## Li$_{2}$FeI$_{4}$ [P$\bar{4}$2m]
r²SCAN+rVV10 results
volume of the unit cell (7 atoms): 239.0 Å³
volume per atom: 34.15 Å³

## HfZrSe3 [R-3]
DFT (PBEsol) results
volume of the unit cell (hexagonal axes): 674.0 Å³
number of atoms in the cell: 30

## Zn6SeS2Te3 [P31m]
r2SCAN meta-GGA results
volume of the unit cell (Z = 1): 294.0 Å³

## KTlCl2 [Fm-3m]
r2SCAN meta-GGA results
volume of the unit cell (Z = 4): 442.3 Å³
volume per atom: 27.64 Å³

## MoPt2-type WPt$_{2}$
PET-MAD-S 1.6 (machine-learned potential) results
volume of the unit cell (6 atoms): 91.17 Å³

## CrMo$_{2}$O$_{6}$ [P2$_{1}$/c]
r²SCAN+U results
volume of the unit cell: 392.0 Å³
number of atoms in the cell: 36

## NaRhTe$_{2}$ [R3m]
PET-OMat-S (machine-learned potential) results
volume of the unit cell (hexagonal axes): 313.9 Å³
number of formula units Z: 3
volume per atom: 26.16 Å³

## Ir3Ge7-type molybdenum antimonide
DFT (PBEsol) results
volume of the unit cell (Z = 4): 867.6 Å³